Computed values

crystal	symmetry	system	theory	remark	result	lab value
Ca9Bi3N2	P-3m1	-	r²SCAN+rVV10	metallic, and in good metals electrons carry most of the heat	bulk over shear modulus 1.36; longitudinal sound speed 4.41 km/s; transverse sound speed 2.69 km/s; mean sound speed 2.97 km/s; Debye temperature 300 K; minimum lattice thermal conductivity 0.63 W/(m K)	-
Sn3Ta4O13	No. 146	-	G0W0 from r²SCAN (with r²SCAN's spin-orbit coupling added)	-	calculated least direct gap by G0W0 with spin-orbit coupling 4.03 eV; calculated excess of the least direct gap over the band gap by G0W0 with spin-orbit coupling 0.03 eV	-
Tl2Ce2NpS6	No. 12	-	r²SCAN+rVV10	-	magnetisation 0.18 T	-
RbInMo2O8	P-3m1	-	GGA-PBEsol	-	lowest optical phonon at the zone centre (negative if imaginary) 18.50 cm⁻¹	-
C2/c Y2GeO5(10-1) on P63/mmc MoTe2(0001)	-	-	r²SCAN+rVV10	-	work of separation 0.342 J/m²; shortest distance across 3.28 Å; interface dipole 0.372 eV	-
Cs2NbCl5F	I4mm	-	r²SCAN+rVV10	-	hole mass (in the ab plane) 37 m_e; hole mass (along c) 30 m_e	-
K2TlPbBr6	No. 14	-	r²SCAN+rVV10	-	field gradient Vzz (K) -0.84 ×10²¹ V/m²; field gradient's asymmetry (K) 0.62; quadrupole coupling size (K) 1.22 MHz; highest NQR line (K) 0.650 MHz; field gradient Vzz (Tl) 3.02 ×10²¹ V/m²; field gradient's asymmetry (Tl) 0.22	-
CsNaNpBr6	No. 163	-	r²SCAN+rVV10	-	electron mass (in the ab plane) 42 m_e; electron mass (along c) 42 m_e	-
1T-hafnium ditelluride	No. 164	-	DFT-LDA	-	volume 27.4 Å³ per atom	-
Hf4In	No. 71	-	r²SCAN	-	formation energy -0.10 eV per atom	-
Ca2TiO4	No. 91	-	rSCAN	-	calculated smallest direct gap 3.674 eV	-
Pt2Ag2Au5	No. 2	-	r²SCAN	-	interband ε2 (0.5 eV) 71; interband ε2 (0.75 eV) 37; interband ε2 (1 eV) 26; interband ε2 (1.25 eV) 18; interband ε2 (1.5 eV) 17; interband ε2 (2 eV) 14	-
Sc8CoAu2	C2/m	-	r²SCAN	-	Curie temperature 117 K; mean field temperature 161 K; Curie Weiss temperature 161 K; magnon bandwidth 140 meV	-
ZnNbPt2	No. 123	in the MgNbPt2 lattice	HSE	-	lowest optical phonon at the zone centre (negative if imaginary) 82.14 cm⁻¹	-
Cs2AmO2F4	No. 12	-	r²SCAN	-	electrons per atom (filled shells, O 2p) 4.2; band centre from the valence band top (filled shells, O 2p) -2.85 eV; electrons per atom (filled shells, F 2p) 5.6; band centre from the valence band top (filled shells, F 2p) -2.07 eV	-
Ca2Pt2Ga	No. 15	-	r²SCAN	-	volume 21.1 Å³ per atom	-
KMnHP3O10	No. 2	-	HSE	-	calculated band gap 3.12 eV	-
Sc3IrZn8	No. 160	-	r²SCAN	-	interband ε2 (0.5 eV) 77; interband ε2 (0.75 eV) 52; interband ε2 (1 eV) 32; interband ε2 (1.25 eV) 31; interband ε2 (1.5 eV) 28; interband ε2 (2 eV) 20	-
manganese metagermanate	No. 51	-	PBEsol+DMFT	not the ground state	largest lasting moment of a d shell in the paramagnet 4.821 μB; largest instantaneous moment of a d shell 4.840 μB	-
Tl4UO2(PO4)2	No. 137	-	r²SCAN	-	field gradient Vzz (Tl) 2.00 ×10²¹ V/m²; field gradient's asymmetry (Tl) 0.10; field gradient Vzz (U) 83.6 ×10²¹ V/m²; field gradient's asymmetry (U) 0.00; field gradient Vzz (P) -2.78 ×10²¹ V/m²; field gradient's asymmetry (P) 0.94	-
tetragonal yttrium oxyfluoride	-	Sr substituting for Y	the study of a defect (r²SCAN, against HSE06's band edges, with one trapped carrier's self-interaction removed)	-	defect's formation energy in mid-gap, under the growth that favours it 0.02 eV	-
NiCoGeO4	No. 74	-	r²SCAN+U	-	gain of a spin spiral over the lowest collinear order 0.0 meV per magnetic atom; twist of the spin spiral 0 ° per nm; angle from collinear of the spiral's nearest spins that turn 0.00 °	-
Ba8Zn4TaW3O24 (111)	No. 221	-	r²SCAN	-	surface energy 0.99 J/m²	-
strontium hexafluorogermanate	No. 225	-	DD-RSH-CAM	-	calculated smallest direct gap 14.21 eV	-
1T-zirconium disulfide	-	-	r²SCAN+rVV10 shifted to the HSE06 gap	-	refractive index at long wavelengths 2.84; electronic permittivity 8.09; refractive index at 589 nm 3.30; birefringence at long wavelengths 0.388; birefringence at 589 nm 0.538; onset of direct absorption at 1 per μm 2.50 eV	refractive index = 3.14 (in the basal plane), electronic permittivity = 9.23 (in the basal plane, infrared reflectivity)
Sr2SiS8O28	No. 14	-	r²SCAN	-	formation energy -1.73 eV per atom	-
SrLa2Ir9	No. 166	-	r²SCAN	-	interband ε2 (0.5 eV) 95; interband ε2 (0.75 eV) 62; interband ε2 (1 eV) 49; interband ε2 (1.25 eV) 37; interband ε2 (1.5 eV) 39; interband ε2 (2 eV) 31	-
thorium nitride iodide	No. 129	I-on-N antisite defect, growth conditions most conducive to defect formation	r²SCAN+rVV10 with HSE06 band edges	-	formation energy with Fermi level in mid gap 4.37 eV	-
Ca6Si2O	No. 225	-	r²SCAN	-	elastic constant (C11) 99.9 GPa; elastic constant (C12) 21.3 GPa; elastic constant (C44) 45.3 GPa	-
RbK2PaF8	No. 119	-	r²SCAN	-	formation energy -3.65 eV per atom	-
Ca2NbO3N	No. 36	-	r²SCAN	-	electron mass (along c) 0.42 m_e; electron mass (along b) 1.2 m_e; electron mass (along a) 5.4 m_e	-
1L-LaOI/1L-ZrSeS	-	-	r²SCAN+rVV10 with HSE06 band edges	-	electron barrier from the lower sheet into the upper 2.39 eV	-